Ca6TeSe5 in C2/m, electrons by r2SCAN + spin-orbit coupling => thermopower S with 1e+18 carriers/cm³ at 300 K -495 uV/K, thermopower S with 1e+19 carriers/cm³ at 300 K -299 uV/K, thermopower S with 1e+20 carriers/cm³ at 300 K -124 uV/K, thermopower S with 1e+21 carriers/cm³ at 300 K -29 uV/K